Calculated properties

Q: What does r²SCAN+rVV10 give for RbPu2Br6 in P-31m?
A: The total magnetic moment per formula unit is 0.00 μB.

Q: What does OFR2 give for erbium orthophosphate in I4₁/amd, no. 141 (remark: other calculations of this phase find no net moment)?
A: The total magnetic moment per formula unit is 3.0 μB.

Q: What does r²SCAN+U give for BeCo₂O₄ in Fd3̄m, no. 227?
A: The total magnetic moment per formula unit is 0.00 μB.

Task: estimate the LAK result for Mo3MnN4 in P2/m (remark: doubtful; another spin order may be lower).
Answer: total magnetic moment per formula unit 2.75 μB

Q: What does r2SCAN meta-GGA give for ReGe₂ in C2/m, no. 12?
A: The total magnetic moment per formula unit is 0.00 μB.

Task: estimate the vdW-DF-cx result for 1T-palladium ditelluride.
Answer: total magnetic moment per formula unit 0.00 μB

Q: What does r2SCAN meta-GGA give for TiV6Mo3 in P21/m?
A: The total magnetic moment per formula unit is 0.00 μB.

Task: estimate the r2SCAN meta-GGA result for Bi3Co3O11 in Pn-3 (remark: the magnetic order is undecided).
Answer: total magnetic moment per formula unit 2.00 μB

Task: estimate the DFT-LDA result for CsMnOSe in P4/nmm (remark: not the ground state).
Answer: total magnetic moment per formula unit 4.0 μB

Task: estimate the r2SCAN meta-GGA result for Zn2V2Ta2O9 in P-3c1.
Answer: total magnetic moment per formula unit 0.00 μB

Q: What does DFT (PBEsol) give for HfZrN₂ in R3̄m, no. 166?
A: The total magnetic moment per formula unit is 0.00 μB.

Q: What does DFT-LDA give for CsCl-type RuSi in Pm-3m?
A: The total magnetic moment per formula unit is 0.00 μB.

Task: estimate the AM05 result for MnFeSi8 in Cmmm.
Answer: total magnetic moment per formula unit 0.00 μB

Q: What does r2SCAN meta-GGA give for ThAgSi in P6₃/mmc, no. 194 (remark: the magnetic order is undecided)?
A: The total magnetic moment per formula unit is 0.34 μB.

Q: What does AM05 give for L12 Ni₃Mn in Pm3̄m, no. 221?
A: The total magnetic moment per formula unit is 4.21 μB.

Q: What does DFT (PBEsol) give for Mn2AlB2 MAB phase in Cmmm?
A: The total magnetic moment per formula unit is 0.00 μB.

Task: estimate the r²SCAN+rVV10 result for (SCl2)(POCl3) in P21/m.
Answer: total magnetic moment per formula unit 0.00 μB

Q: What does r2SCAN meta-GGA give for Ag₂In₂GeS₆ in Cc, no. 9?
A: The total magnetic moment per formula unit is 0.00 μB.

Q: What does r2SCAN meta-GGA give for KMg5Sn2 in Immm?
A: The total magnetic moment per formula unit is 0.00 μB.

Task: estimate the r2SCAN meta-GGA result for cobalt monosulfide in P4₂/mnm, no. 136.
Answer: total magnetic moment per formula unit 0.00 μB

Q: What does r²SCAN+rVV10 give for Ca5Tl4F2 in I4/mmm?
A: The total magnetic moment per formula unit is 0.00 μB.

Task: estimate the r²SCANh result for Bi8Ga16SeS31 in P1.
Answer: total magnetic moment per formula unit 0.00 μB

Q: What does DFT (PBE) give for VFeNi₆ in Fm3̄m, no. 225?
A: The total magnetic moment per formula unit is 5.06 μB.

Q: What does r²SCAN+U give for Sr₇ZnW₁₆O₄₈ in Cm, no. 8?
A: The total magnetic moment per formula unit is 0.00 μB.

Q: What does vdW-DF2 give for Sr₃Mn₂NiO₉ in P3̄m1, no. 164 (remark: another spin order may be lower)?
A: The total magnetic moment per formula unit is 6.01 μB.

Task: estimate the r2SCAN meta-GGA result for YMg₂ in Fd3̄m, no. 227.
Answer: total magnetic moment per formula unit 0.00 μB

Q: What does r2SCAN meta-GGA give for B19 nickel titanium?
A: The total magnetic moment per formula unit is 0.00 μB.

Q: What does r²SCAN+U give for Tl₃Zn₂VF₉ in P3̄m1, no. 164?
A: The total magnetic moment per formula unit is 3.0 μB.

Q: What does r2SCAN meta-GGA give for zirconium oxyphosphate in C2/m, no. 12?
A: The total magnetic moment per formula unit is 0.00 μB.

Q: What does r2SCAN meta-GGA give for Sr₃Rh(CN)₃ in P6₃/m, no. 176?
A: The total magnetic moment per formula unit is 0.00 μB.

Task: estimate the r2SCAN meta-GGA result for Hf₂V in I4/mcm, no. 140.
Answer: total magnetic moment per formula unit 0.00 μB

Q: What does r2SCAN meta-GGA give for Sc₅N₄ in R3̄m, no. 166?
A: The total magnetic moment per formula unit is 0.00 μB.